SrSn2As2 (R-3m); r2SCAN meta-GGA; unit cell volume (hexagonal axes): 420.6 Å³; number of formula units Z: 3; volume per atom: 28.04 Å³
WRb2As2O9 (P-1, triclinic); r2SCAN meta-GGA; unit cell volume (28 atoms): 469.3 Å³
ScMg3N3 (P6_3/mmc, hexagonal); r2SCAN meta-GGA; unit cell volume: 168.8 Å³; number of formula units Z: 2; volume per atom: 12.06 Å³
V2CN (P3m1); GGA-PBEsol; unit cell volume (Z = 3): 103.2 Å³
Lu2CaO4 (Pnma, orthorhombic); r2SCAN meta-GGA; conventional cell volume: 369.9 Å³; number of formula units Z: 4; volume per atom: 13.21 Å³
Sc4Te4Se (P-1); MACE-MPA-0 (machine-learned potential); unit cell volume (Z = 1): 238.7 Å³
WReSe3Te (P3m1); r2SCAN+rVV10; unit cell volume: 129.4 Å³; number of formula units Z: 1
Mo3S4Se2 (P3m1); rVV10; volume of the conventional unit cell: 173.1 Å³; number of atoms in the cell: 9; volume per atom: 19.24 Å³